Computed values

Task: estimate the PET-OMat-S (machine-learned potential) result for VMo (space group Pmmn).
Answer: volume of the unit cell (Z = 4) 116.7 Å³

Q: What does PET-MAD-S 1.6 (machine-learned potential) give for Al2PSb (space group R3m)?
A: The volume of the unit cell (hexagonal axes) is 594.4 Å³ and the number of formula units Z is 6.

Q: What does r2SCAN meta-GGA give for ZnSrS₂ (space group Pmn2₁)?
A: The volume of the unit cell (Z = 8) is 760.0 Å³.

Task: estimate the DFT (PBEsol) result for RbK₂SbCl₆ (space group Fm3̄m).
Answer: volume of the unit cell 1442 Å³ and number of formula units Z 4

Task: estimate the PBE+D3(BJ) result for arsenic(III) selenide (space group C2/m).
Answer: volume of the unit cell 455.8 Å³ and number of atoms in the cell 20

Task: estimate the r2SCAN meta-GGA result for Li4Rh4PbSi3 (space group I4mm).
Answer: volume of the unit cell (24 atoms) 409.8 Å³ and volume per atom 17.07 Å³

Task: estimate the r2SCAN meta-GGA result for cubic platinum dibismuthide.
Answer: volume of the unit cell 310.5 Å³ and number of formula units Z 4

Q: What does r2SCAN meta-GGA give for AlZn₂PtY₄ (space group R3̄m)?
A: The volume of the unit cell (hexagonal axes, Z = 3) is 536.6 Å³.

Task: estimate the r2SCAN meta-GGA result for BaAg2In3 (space group Cmcm).
Answer: volume of the unit cell 628.3 Å³ and number of formula units Z 4

Task: estimate the MACE-MPA-0 (machine-learned potential) result for Pt₃O₈ (space group R3̄).
Answer: volume of the unit cell (hexagonal axes, Z = 3) 367.2 Å³

Q: What does vdW-DF2 give for Ruddlesden-Popper ZrBa₂O₄ (space group I4/mmm)?
A: The volume of the unit cell (14 atoms) is 252.5 Å³.

Task: estimate the r2SCAN+U result for NbNi₃O₆ (space group P2/c).
Answer: volume of the unit cell 423.2 Å³ and number of atoms in the cell 40

Task: estimate the PET-OMat-S+D3(BJ) (machine-learned potential) result for WCrMg₆N₈ (space group Cm).
Answer: volume of the unit cell (32 atoms) 380.4 Å³ and volume per atom 11.89 Å³

Q: What does SevenNet-0 (machine-learned potential) give for Ru₆TiScB (space group P4₂/mmc)?
A: The volume of the unit cell (Z = 2) is 258.3 Å³.

Q: What does SevenNet-0 (machine-learned potential) give for ZrMnO₃ (space group R3̄)?
A: The volume of the unit cell (hexagonal axes) is 384.2 Å³ and the number of atoms in the cell is 30.

Q: What does PET-OMat-S (machine-learned potential) give for Hf4Zr2FeAs2 (space group Amm2)?
A: The volume of the unit cell is 342.2 Å³ and the number of formula units Z is 2.

Task: estimate the r2SCAN+rVV10 result for TiPuK₂Te₄ (space group P2/m).
Answer: volume of the unit cell (8 atoms) 268.5 Å³

Task: estimate the MACE-MPA-0 (machine-learned potential) result for ZrTaC2 (space group R-3m).
Answer: volume of the unit cell (hexagonal axes) 144.2 Å³ and number of formula units Z 3

Q: What does EAM (force field) give for Pt3Ti2NiAl9 (space group R3)?
A: The volume of the unit cell (hexagonal axes) is 789.1 Å³ and the number of atoms in the cell is 45.

Q: What does DFT (PBEsol) give for Ru₃Mg₂O₈ (space group C2/m)?
A: The volume of the unit cell (26 atoms) is 278.9 Å³.

Q: What does optB88-vdW give for SnMoTe₄ (space group P6̄m2)?
A: The volume of the unit cell is 182.7 Å³ and the number of formula units Z is 1.

Q: What does DFT (PBEsol) give for B2 AuLu (space group Pm3̄m)?
A: The volume of the unit cell is 42.11 Å³ and the number of formula units Z is 1.

Task: estimate the r2SCAN meta-GGA result for NbBa₂TlO₆ (space group Fm3̄m).
Answer: volume of the unit cell 599.6 Å³ and number of atoms in the cell 40

Task: estimate the r2SCAN+rVV10 result for C8H5CrNO3 (space group P21/c).
Answer: volume of the unit cell (72 atoms) 778.3 Å³